DFT results

Within r2SCAN+rVV10 shifted to the HSE06 gap, Cs₂PbICl₃ (space group I4mm, tetragonal) is found to have a direct optical absorption onset E_onset at 1 μm⁻¹ of 3.26 eV, a calculated offset of the absorption onset above the band gap of 0.01 eV, a direct optical absorption onset E_onset at 10 μm⁻¹ of 4.29 eV, a direct optical absorption coefficient α at λ = 589 nm of 0.00 per μm and a limiting efficiency of a 0.5-micrometre-thick solar cell based on the direct absorption spectrum of 2.5 %. Experiment gives unstrained Ga2O3 (β, C2/m) an electronic permittivity of 3.53 and a refractive index of 1.89. Within r2SCAN, Ga₂O₃ (space group Pbcn, orthorhombic) (+2% biaxial strain in the (100) plane) is found to have a lowest zone-centre optic mode frequency (negative when imaginary) of 129.6 cm-1, an average electronic part of the relative permittivity of 4.275 and an orientationally averaged refractive index in the long-wavelength limit of 2.067. Within r2SCAN+rVV10 and r2SCAN, MgCd₂Se₂S (space group Cmc2₁, orthorhombic) is found to have an elastic constant C11 of 78.4 GPa, an elastic constant C12 of 48.2 GPa, an elastic constant C13 of 41.2 GPa, an elastic constant C22 of 77.1 GPa, an elastic constant C23 of 40.9 GPa and an elastic constant C33 of 86.2 GPa. Within HSE06, SrAlInSnO₆ (space group R3, rhombohedral) is found to have a largest normal-mode wavenumber at the simulation cell's Brillouin-zone center of 690.0 cm-1 and a mixing energy relative to SrIn₂SnO₆ and SrAl₂SnO₆ in the R3 structure of -2.190 meV/atom. Within HSE06+SOC, electrons in the conduction band of K₂CdP₂O₇ (space group C2/c, monoclinic) is found to have a peak thermoelectric power factor per relaxation time at room temperature of 3.0 ×10¹⁰ W/(m K² s), a peak thermoelectric power factor per relaxation time at 600 K of 8.3 ×10¹⁰ W/(m K² s) and a peak thermoelectric power factor per relaxation time at 900 K of 14 ×10¹⁰ W/(m K² s). YTe (space group P6₃/mmc, hexagonal) was studied in HSE06, where its largest magnitude of the magnetisation integrated over one Y-centred atomic sphere equals 0.24 μB. Cu₂MoO₅ (space group C2/m, monoclinic) was studied in r2SCANh, where its formation energy per atom equals -1.42 eV per atom. InB3N4 (space group P-43m) was studied in LDA (remark: doubtful: it includes the strain energy of another functional's geometry), where its formation energy per atom equals -0.55 eV per atom.